Simulation summary

r²SCAN run on Mg3Au2Ge (P4/mmm) finished: per-atom electron population of the occupied Au(5d) states = 9.8, barycentre of the filled part of the Au 5d band referenced to the Fermi energy = -5.14 eV, per-atom electron population of the occupied Ge(4s) states = 1.8, barycentre of the filled part of the Ge 4s band referenced to the Fermi energy = -8.25 eV, per-atom electron population of the occupied Ge(4p) states = 3.5, barycentre of the filled part of the Ge 4p band referenced to the Fermi energy = -3.02 eV
r²SCAN run on Ti8WBi2 (C2/m) finished: per-atom electron population of the occupied Bi(6p) states = 3.8, barycentre of the filled part of the Bi 6p band referenced to the Fermi energy = -3.86 eV
r2SCAN+rVV10 run on CsRbK2OBr2 (I4mm) finished: per-atom electron population of the occupied Cs(5p) states = 5.9, occupied Cs 5p band center relative to the valence band maximum = -9.19 eV, per-atom electron population of the occupied Rb(4p) states = 6.0, occupied Rb 4p band center relative to the valence band maximum = -11.91 eV, per-atom electron population of the occupied K(3p) states = 6.0, occupied K 3p band center relative to the valence band maximum = -13.75 eV
r2SCAN+U run on Ag4Mn3O8 (R32) finished: per-atom electron population of the occupied Ag(4d) states = 9.8, occupied Ag 4d band center relative to the valence band maximum = -2.56 eV, per-atom electron population of the occupied Mn(3d) states = 4.8, occupied Mn 3d band center relative to the valence band maximum = -4.40 eV, per-atom electron population of the occupied O(2p) states = 5.0, occupied O 2p band center relative to the valence band maximum = -3.65 eV
r2SCAN+rVV10 run on CsAgTeS3 (P2_1/c) finished: per-atom electron population of the occupied Cs(5p) states = 6.0, occupied Cs 5p band center relative to the valence band maximum = -7.72 eV, per-atom electron population of the occupied Ag(4d) states = 9.8, occupied Ag 4d band center relative to the valence band maximum = -2.79 eV, per-atom electron population of the occupied Te(5s) states = 1.8, occupied Te 5s band center relative to the valence band maximum = -11.69 eV
r2SCAN+U run on Rb3Mn2Cl4F3 (Imm2) finished: per-atom electron population of the occupied F(2p) states = 5.8, occupied F 2p band center relative to the valence band maximum = -3.17 eV
r²SCAN run on Y2IrCu3Ga4 (P-4m2) finished: per-atom electron population of the occupied Ga(4s) states = 1.2, barycentre of the filled part of the Ga 4s band referenced to the Fermi energy = -6.91 eV, per-atom electron population of the occupied Ga(4p) states = 2.5, barycentre of the filled part of the Ga 4p band referenced to the Fermi energy = -3.10 eV
r²SCAN run on HfNiP (P6_3/mmc) finished: per-atom electron population of the occupied Hf(5d) states = 3.2, barycentre of the filled part of the Hf 5d band referenced to the Fermi energy = -3.13 eV, per-atom electron population of the occupied Ni(3d) states = 8.8, barycentre of the filled part of the Ni 3d band referenced to the Fermi energy = -2.82 eV, per-atom electron population of the occupied P(3p) states = 3.8, barycentre of the filled part of the P 3p band referenced to the Fermi energy = -5.06 eV
r2SCAN+rVV10 run on Cs4OIBr (P2_1/m) finished: per-atom electron population of the occupied Cs(5p) states = 5.9, occupied Cs 5p band center relative to the valence band maximum = -8.53 eV, per-atom electron population of the occupied O(2p) states = 5.4, occupied O 2p band center relative to the valence band maximum = -0.11 eV, per-atom electron population of the occupied I(5p) states = 5.7, occupied I 5p band center relative to the valence band maximum = -2.56 eV
r²SCAN run on Zr4CuAu (P4/mmm) finished: per-atom electron population of the occupied Zr(4d) states = 3.1, barycentre of the filled part of the Zr 4d band referenced to the Fermi energy = -1.68 eV, per-atom electron population of the occupied Cu(3d) states = 9.7, barycentre of the filled part of the Cu 3d band referenced to the Fermi energy = -3.44 eV, per-atom electron population of the occupied Au(5d) states = 9.6, barycentre of the filled part of the Au 5d band referenced to the Fermi energy = -5.35 eV
r²SCAN run on ZrCrB (P4/nmm) finished: per-atom electron population of the occupied Zr(4d) states = 3.0, barycentre of the filled part of the Zr 4d band referenced to the Fermi energy = -1.81 eV, per-atom electron population of the occupied Cr(3d) states = 5.1, barycentre of the filled part of the Cr 3d band referenced to the Fermi energy = -2.22 eV, per-atom electron population of the occupied B(2p) states = 2.6, barycentre of the filled part of the B 2p band referenced to the Fermi energy = -2.61 eV
r2SCAN+rVV10 run on C9H4OF4 (P1) finished: per-atom electron population of the occupied F(2p) states = 5.2, occupied F 2p band center relative to the valence band maximum = -6.23 eV